Task: estimate the r²SCAN+U+rVV10 result for Rb2CoPdCl6 (P4/mmm).
Answer: volume of the unit cell 238.0 Å³ and number of atoms in the cell 10

Q: What does DFT (r2SCAN) give for Bi2O2Se (I4/mmm)?
A: The conventional cell volume (Z = 2) is 186.6 Å³.

Task: estimate the Stillinger-Weber (force field) result for CdTe.
Answer: volume of the unit cell (8 atoms) 271.8 Å³

Q: What does HSE06+D3 give for C₇H₆N₄O (No. 2)?
A: The volume of the conventional unit cell (36 atoms) is 380.8 Å³ and the volume per atom is 10.58 Å³.

Q: What does DFT (r2SCAN) give for Ag₂CdGeTe₄ (No. 121)?
A: The unit cell volume (Z = 2) is 516.2 Å³ and the volume per atom is 32.26 Å³.

Task: estimate the DFT (r2SCAN) result for Rb₃Ca₂Cl₇ (No. 139).
Answer: volume of the unit cell 776.2 Å³ and number of formula units Z 2

Q: What does DFT (r2SCAN) give for CsRb2NpF8 (I-4m2)?
A: The conventional cell volume is 483.1 Å³, the number of formula units Z is 2 and the volume per atom is 20.13 Å³.

Task: estimate the PBE+D3(BJ) result for ZnCd₃Se₄ (No. 121).
Answer: cell volume 375.0 Å³ and number of formula units Z 2